Simulation summary

formula; space group; functional; remark; magnetic moment [μB/formula unit]
Zr6Tc3Ni13Si7; R3m; r²SCAN; -; 0.00
SnZnSr; P6_3/mmc, No. 194; GGA-PBE; -; 0.00
V6Cs2O13; C2/m, No. 12; PBE+U; -; 0.00
Nb4Ta4CuAg7O24; I4mm, No. 107; HSE06; -; 0.00
GaNi9Zr2; P4/mmm, No. 123; r²SCAN; -; 0.46
RbAgC2N2; I4/mcm, No. 140; r²SCAN; -; 0.00
PdFe2Mn3; P3m1, No. 156; HSE06; not the ground state; 19.20
KN3; Pnnm; r2SCAN+rVV10; -; 0.00
PdNi; I4_1/amd, No. 141; GGA-PBE; -; 1.07
CaBe2N2; P-3m1; r²SCAN; -; 0.00
GaZn3Y; I4mm, No. 107; r²SCAN; -; 0.00
Co2W; Immm, No. 71; AM05; another spin order may be lower; 0.75